We ran r2SCAN on a dilute P dopant in V2AlC MAX phase (P6_3/mmc, No. 194) and found that its heat of solution of P on C's site is 0.53 eV, its heat of solution of P on C's site at saturation is 2.57 eV and its change of volume by one atom of P on C's site is 9.9 Å³.